Ag3InGa2O6 (#12) / r2SCAN / mean distance from In to its 6 nearest neighbours 2.166 Å / mean distance from Ga to its 6 nearest neighbours 2.009 Å